Computed values

compound; space group; method; remark; result
Rb2MnGeCl6; Amm2; r2SCAN+rVV10; -; "conventional cell volume (20 atoms) 535.8 Å³; volume per atom 26.79 Å³"
Zn5SSe2Te2; Imm2; GGA-PBEsol; -; "unit cell volume 477.0 Å³; number of atoms in the cell 20"
CrCo2; Immm; r²SCAN; doubtful; cell volume V (6 atoms) 66.44 Å³
HfAu3; Pmmn; HSE; -; "volume of the conventional unit cell (Z = 2) 143.8 Å³; volume per atom 17.98 Å³"